Computed values

Task: estimate the DFT-r2SCAN result for ordered W0.5Mo0.5Ge2 (space group C2/m).
Answer: average volume per atom 15.0 Å³/atom

Q: What does Meep, on r2SCAN with the gap of HSE06 give for Sc5Zr4TiCo5Ni5As10 (space group R3m) (remark: a lower bound)?
A: The wire-grid polarisation extinction ratio for 365 nm light is 67.6 dB.

Task: estimate the r2SCAN+U result for F6MoRbTl2 (space group P21/c).
Answer: energy above the convex hull 0.0 meV atom⁻¹, D_calc 5.96 g/cm^3 and formation energy per atom including spin-orbit coupling -2.494 eV/atom

Task: estimate the DFT-r2SCAN result for Mg2S5V3 (space group C2/m).
Answer: enthalpy of formation -1.42 eV/atom

Q: What does DFT-HSE06 give for C3TaTiW (space group Imm2)?
A: The computed VBM–CBM gap is 0.00 eV.

Task: estimate the DFT-r2SCAN result for Ra2CePtO6 (space group Fm-3m).
Answer: n(O 2p) per atom summed over filled states 4.9 and band center ε_2p − E_VBM of occupied O states -2.62 eV

Task: estimate the MVS result for Re4SiTa3 (space group Pmmm) (cell parameters taken from V3Re4Si).
Answer: density of states within about 0.2 eV of the Fermi energy 0.404 states/eV per atom

Task: estimate the DFT-r2SCAN result for MgNaO6WY (space group P21).
Answer: elastic constant C46 0.0 GPa

Q: What does r2SCAN+rVV10 give for ScAl3N4(010) [wurtzite (11-20)] grown on ZrSiO4(110)?
A: The work of separation is 1.37 J/m^2, the smallest cross-interface atomic separation is 1.79 Å and the interfacial dipole is -1.08 eV.

Task: estimate the DFT-PBEsol result for MgO6Pt2Zn (space group R3) (remark: without LO-TO splitting).
Answer: maximum zone-center phonon frequency (no LO-TO splitting) 626 cm⁻¹

Task: estimate the DFT-r2SCAN result for K2Ni2USe4 (space group P-1).
Answer: U 5f-band center vs. EF (occupied states) -0.82 eV, n(Se 4p) per atom summed over filled states 4.7 and Se 4p-band center vs. EF (occupied states) -3.47 eV

Task: estimate the PET-OMat-S (machine-learned potential) result for Au4ScSn (space group P6/mmm).
Answer: lowest zone-center optical phonon frequency (negative if imaginary) 18.78 cm⁻¹

Task: estimate the r2SCAN+rVV10 result for amorphous 26.4In2O3·50SnO2·12.5Al2O3·11.1HfO2 (remark: a learned potential made the glass).
Answer: material density 6.61 g/cm^3

Task: estimate the r2SCAN+rVV10 result for amorphous 52.4Ga2O3·28.6ZnO·6.3In2O3·12.7SnO2 (remark: a learned potential made the glass; this method failed its lab check; its conductivities tend to be low).
Answer: κAF at 600 K 0.940 W/m-K

Task: estimate the DFT-r2SCAN result for the (0001) surface of Mn3Si2Se6 (space group P-31c).
Answer: E_vac − E_VBM 5.35 eV

Q: What does DFT-r2SCAN give for Co3Ge8Y4 (space group Pmm2)?
A: The reflectance dip wavelength is 740 nm and the reflectivity at the dip is 43 %.

Q: What does DFT-HSE06 give for inverse Heusler Mn2RuSn?
A: The lowest zone-center optical phonon frequency (negative if imaginary) is 143.4 cm⁻¹.

Task: estimate the r2SCAN+rVV10 with HSE06 band edges result for TiAlN2(001) [rock salt (100)] on MgO(100) (remark: this method failed a lab check: a barrier's change between two metals on one substrate).
Answer: Schottky barrier height for electrons 0.589 eV and Schottky barrier height for holes 6.10 eV

Task: estimate the r2SCAN+rVV10 result for 1T'-MoTe2(001) grown on InGaO3(10-12) (remark: this method failed a lab check: work of separation).
Answer: work of separation 0.45 J/m^2

Task: estimate the r2SCAN+rVV10 result for LaScO3(100) grown on Pd(110) (remark: this method missed its lab check).
Answer: bulk static εzz of the film material (z along the film normal) 28.2 and bulk ε∞ of the film material along the surface normal 4.65

Task: estimate the DFT-HSE06 result for Si on Ga's site next to Sn on In's site in InGaZnO4 (space group P2/m) (an ordered alloy) (remark: shallow levels aren't counted).
Answer: only stable charge state 2 e

Q: What does r2SCAN+rVV10 give for InSiTe (space group R-3m) (temp. 300 K)?
A: The 50% thermal conductivity accumulation frequency at 100 nm grain size is 60 cm⁻¹ and the 90% thermal conductivity accumulation frequency at 100 nm grain size is 205 cm⁻¹.

Q: What does DFT-r2SCAN give for Gd2AlGe2 (space group C2/c)?
A: The elastic constant C46 is -6.3 GPa.

Q: What does r2SCAN+U give for MgFeCr4O8 (space group Cm) (at 300 K)?
A: The median heat-carrier MFP is 180 nm, the median vg (heat carriers) is 4.1 km s⁻¹ and the median lifetime of the phonons responsible for heat conduction is 35 ps.

Task: estimate the EV93 result for strontium stannate (space group Imma) ([010]–[100] shear strain: +0.75%).
Answer: average electronic part of the relative permittivity 4.087 and static refractive index n(0) averaged over directions 2.022

Task: estimate the r2SCAN+rVV10 shifted to the HSE06 gap result for Tl2AgGdI6 (space group P-3).
Answer: lowest photon energy with direct absorption coefficient α_dir ≥ 1 μm⁻¹ 3.59 eV, computed offset of the absorption onset above the band gap 0.43 eV, lowest photon energy with direct absorption coefficient α_dir ≥ 10 μm⁻¹ 4.05 eV, coefficient of direct absorption for 589 nm light 0.00 per μm and ideal solar cell efficiency for a 0.5 μm thick absorber with direct absorption only 1.0 %

Q: What does DFT-r2SCAN give for CuPdZr2 (space group P4/mmm)?
A: The R at λ = 450 nm is 36 %, the R at λ = 550 nm is 57 %, the R at λ = 633 nm is 61 % and the R at λ = 650 nm is 61 %.

Task: estimate the evGW0@r2SCAN result for Ba3HfO9Zr2 (space group P-3m1) ([0001]–[11-20] shear strain: +2.25%).
Answer: computed minimum direct energy gap 5.216 eV

Q: What does DFT-r2SCAN give for strontium metavanadate (space group Pbcn) (non-spin-polarized)?
A: The enthalpy of formation is -2.78 eV/atom.

Task: estimate the r2SCAN+rVV10 result for C19H14Cl2O2 (space group P-1).
Answer: effective electron mass at 4° to the a direction 7.6 m0 and electron mass 12° off the ab-plane normal 14 m0

Task: estimate the DFT-HSE06 result for nitrogen at the arsenic position paired with an interstitial lithium atom in zinc blende gallium arsenide (space group F-43m) (remark: the host may rearrange around N_As–Li_i(-1); shallow levels aren't counted).
Answer: q_min (most negative stable charge) -1 e

Task: estimate the DFT-HSE06 result for a neutral oxygen vacancy (site 5 of 8) in Hf2NbO8Ti (space group Pmm2) (24-atom supercell).
Answer: density of states within about 0.4 eV of the Fermi energy 0.132 states/eV per atom